Simulation summary

- CaLaTi2O6 in Fm-3m: revPBE unit cell volume 492.2 Å³, number of atoms in the cell 40
- monoclinic Si4CSn3 in Pm, #6: SevenNet-0 (machine-learned potential) unit cell volume (8 atoms) 179.1 Å³
- tetragonal Hg2GeSiBi4 in I-4, #82: r2SCAN+rVV10+SOC unit cell volume 546.0 Å³, number of formula units Z 2
- zinc-blende CuCl in F-43m: hybrid DFT (HSE06) cell volume V 162.0 Å³, number of atoms in the cell 8
- orthorhombic TlInZnSiTe4 in I222, #23: HISS cell volume 491.0 Å³, number of formula units Z 2
- monoclinic GdCd7Zn8AsTe7Se8 in Cm, #8: r2SCAN+rVV10 cell volume V (64 atoms) 1798 Å³
- trigonal AgSn2Bi3 in P-3m1, #164: r2SCAN+rVV10 cell volume V 173.3 Å³, number of atoms in the cell 6
- AuCu3-type YPt3: DFT (PBEsol) cell volume V 66.92 Å³, number of formula units Z 1